Calculations on amorphous Si24.9Al10.2O65 with r²SCAN+rVV10 (remark: a learned potential made the glass) yield a vibrational entropy at 300 K of 1.71 k_B per atom and a zero-point energy of 101 meV/atom.